We ran DFT (PBEsol) on CaLa2Zn (space group Immm) and found that its bulk modulus B is 33 GPa.
When Ra3Ba4AcCoHf7O24 (space group P3, #143) is calculated with r2SCAN meta-GGA, the bulk modulus B is 150 GPa.